DFT results

PtRh$_{6}$Mo$_{2}$ (C2/m, monoclinic); r²SCAN; E$_{form}$: -0.20 eV atom⁻¹
zircon erbium orthovanadate, electron transport; r2SCAN + SOC; Seebeck coefficient S at T = 300 K and doping concentration 1e+18 cm⁻³: -517 μV/K; Seebeck coefficient S at T = 300 K and doping concentration 1e+19 cm⁻³: -321 μV/K; Seebeck coefficient S at T = 300 K and doping concentration 1e+20 cm⁻³: -141 μV/K; Seebeck coefficient S at T = 300 K and doping concentration 1e+21 cm⁻³: -38 μV/K
PaRb$_{3}$Te$_{4}$ (Cmmm, orthorhombic); r2SCAN+rVV10; EFG tensor eigenvalue V$_{zz}$ for Pa: -27.4 ×10²¹ V/m²; (V$_{xx}$ − V$_{yy}$)/V$_{zz}$ at the Pa site: 0.59
BiMgTlBr$_{6}$ (P312, trigonal); DFT-LDA; harmonic average of the effective mass of holes over crystal directions: 2.106 m0; shear modulus (VRH average): 6.58 GPa; Hill-averaged Young's modulus: 17.97 GPa; elastic stiffness coefficient c$_{11}$: 39.67 GPa; elastic stiffness coefficient c$_{12}$: 25.65 GPa
Ag$_{16}$Ca$_{6}$N (Im-3m, cubic), neutral calcium self-interstitial (Ca$_\text{i}$), 46-site supercell, all Δμ = 0 relative to the elemental phases; r²SCAN; formation energy: 2.56 eV
MoCr$_{2}$Sr$_{3}$O$_{9}$ (P-3m1, trigonal); r2SCAN+U; mean Bader basin volume V$_{Bader}$ of Sr: 15.4 Å^3; mean Bader basin volume V$_{Bader}$ of Cr: 7.3 Å^3; mean Bader basin volume V$_{Bader}$ of Mo: 8.2 Å^3; mean Bader basin volume V$_{Bader}$ of O: 12.1 Å^3
TiPdAu6 (C2/m); EAM (force field) (remark: without LO-TO splitting); highest optical phonon frequency at Γ: 196 cm^-1
Cr$_{4}$Mn$_{5}$O$_{12}$ (P-1, triclinic); r2SCAN+U; mean Bader basin volume V$_{Bader}$ of Mn: 10.3 Å^3; mean Bader basin volume V$_{Bader}$ of Cr: 7.7 Å^3; mean Bader basin volume V$_{Bader}$ of O: 12.2 Å^3
AlNi$_{2}$Zr$_{2}$Sb (I-42d, tetragonal); r2SCAN + SOC (remark: The undoped crystal's own electrons and holes change the coefficient by 10 μV/K or more up to 10¹⁹ per cm³ at 600 K and up to 10²⁰ at 900 K, and the second set's often at heavier doping and lower temperature too. Those values, of which some even have their sign reversed, hang on the gap, and on giving electrons and holes the same relaxation time. HSE06 gives these bands a gap of 0.71 eV); intrinsic S at 600 K: -384 μV/K; intrinsic S at 900 K: -316 μV/K
ZrHfON$_{2}$ (I4mm, tetragonal); r²SCAN; maximum longitudinal piezoelectric stress coefficient: 0.06 C/m2; maximum longitudinal piezoelectric coefficient d$_{33}$*: 0.2 pC/N; largest shear component of the piezoelectric strain tensor: 0.4 pC/N; magnitude of the hydrostatic piezoelectric coefficient d$_{h}$: 0.2 pC/N; piezoelectric voltage constant g$_{33}$ maximized over crystal orientation: 3.3 mV m/N; (k_t²)_max: 0.0 %
BaPtGe3 (I4mm), (100) surface, ending in BaPtGe3 over BaPtGe3; r²SCAN; Δz of surface Ba (positive away from the slab center): 0.10 angstrom; Δz of surface Pt (positive away from the slab center): -0.28 angstrom
AuNi$_{2}$Y$_{2}$ (001) surface (Cmmm, orthorhombic), outermost layer half a plane of Y, subsurface Ni$_{2}$Au; r²SCAN; electron work function: 3.06 eV
VMg$_{3}$O$_{4}$ (P6$_{3}$/mmc, hexagonal); r²SCAN; incompressibility: 173 GPa
Co$_{4}$LaCaAs$_{4}$ (P4/mmm, tetragonal); r²SCAN; C11: 206 GPa; C12: 37.1 GPa; C13: 76.0 GPa; C33: 98.6 GPa; C44: 64.4 GPa; C66: 60.8 GPa
hexagonal NbN(10-10) on top of Cu(100); r2SCAN+rVV10; interfacial work of separation: 2.02 J/m^2; shortest interatomic distance across the interface: 2.00 angstrom; work function of the film minus that of the substrate: 0.894 eV
Y$_{4}$AsS$_{2}$ (C2/m, monoclinic); r²SCAN; real permittivity ε′ at 633 nm: 0.73; imaginary part of the dielectric constant at a wavelength of 633 nm: 9.8